First-principles data

Task: estimate the r²SCAN+rVV10 result for Fm-3m LiBr(100) on I41/amd HfSiO4(101).
Answer: work of separation 0.96 J/m², shortest distance across 1.83 Å and interface dipole 1.14 eV

Q: What does r²SCAN with HSE06 band edges give for erbium incorporated on the strontium sublattice ($\mathrm{Er_{Sr}}$) in Sr$_{3}$P$_{6}$O$_{6}$N$_{8}$ (space group #147) (1a site (0, 0, 0), in equilibrium with the host's decomposition products)?
A: The formation energy with Fermi level at valence band top (charge +1) is -0.77 eV, the formation energy with Fermi level at valence band top (charge 0) is 3.49 eV, the formation energy with Fermi level at valence band top (charge -1) is 6.23 eV, the formation energy with Fermi level at valence band top (charge -2) is 11.15 eV and the formation energy with Fermi level at valence band top (charge -3) is 14.17 eV.